{"formula": "CoMn3O8", "sg": "R-3m", "case": "evaluated at temperature T = 600 K", "xc": "r²SCAN+U+rVV10", "a-axis κph within one 100 nm crystallite [W/m·K]": 42, "single-grain lattice thermal conductivity κl (b axis, 100 nm grain) [W/m·K]": 42, "grain-interior phonon thermal conductivity parallel to c at 100 nm grain size [W/m·K]": 1.6}
{"formula": "Ba2Au7Zn", "sg": "P-4m2", "xc": "r²SCAN", "N(EF) including spin-orbit coupling [per eV per atom]": 0.32}
{"formula": "CaBi2O6", "sg": "P-31m", "xc": "DSH", "calculated electronic band gap [eV]": 3.97}
{"formula": "CdO", "sg": "F-43m", "case": "electrons", "xc": "r²SCAN+SOC", "remark": "The undoped crystal's own electrons and holes change the coefficient by 10 μV/K or more up to 10¹⁸ per cm³ at 300 K, up to 10¹⁹ at 600 K and up to 10¹⁹ at 900 K, and the second set's often at heavier doping and lower temperature too. Those values hang on the gap, and on giving electrons and holes the same relaxation time. r2SCAN usually makes a gap too narrow. HSE06 gives these bands a gap of 0.97 eV", "S at carrier concentration 1e+18 cm⁻³ and T = 900 K [uV/K]": -69, "S at carrier concentration 1e+19 cm⁻³ and T = 900 K [uV/K]": -81}